Computed values

We ran a search for surface states (r2SCAN) on rhombohedral indium(III) oxide (remark: may differ on a face or cut of like energy) and found that its calculated extent of unoccupied surface states into the band gap is 0.00 eV, its calculated intrusion of filled surface bands into the bulk gap is 0.36 eV and its calculated total in-gap energy width of surface states is 0.36 eV.